DFT results

compound & space group & functional & unit cell volume [Å³] & number of formula units Z \\
\hline
MgBeC & P4/nmm & r²SCAN+rVV10 & 54.18 & 2 \\